monoclinic MgGaAt₅ (space group C2/m) by r2SCAN+rVV10 → unit cell volume (Z = 12) 3368 Å³
GaAlAsSb (space group P3m1) by SevenNet-l3i5 (machine-learned potential) → unit cell volume 105.7 Å³, number of formula units Z 1